First-principles data

With band alignment in G0W0 (on r2SCAN's bands), we obtain for the (010) surface of AlOBr (space group Pca21) a surface G0W0 ionization potential of 9.03 eV and a depth of the G0W0 conduction band minimum below the vacuum level at the most stable surface of 2.86 eV. With band alignment in G0W0 (on r2SCAN's bands), we obtain for an InGaO₃ II(101̄0) slab a surface G0W0 ionization potential of 7.69 eV and a depth of the G0W0 conduction band minimum below the vacuum level at the most stable surface of 4.01 eV. With band alignment in G0W0 (on r2SCAN's bands), we obtain for the (001) surface of InCrO4Cl (space group P4/n) a surface G0W0 ionization potential of 9.75 eV and a depth of the G0W0 conduction band minimum below the vacuum level at the most stable surface of 5.16 eV.